DFT results

orthorhombic ScGeSe3 (Cmc2_1) by rVV10 → unit cell volume 497.0 Å³, number of formula units Z 4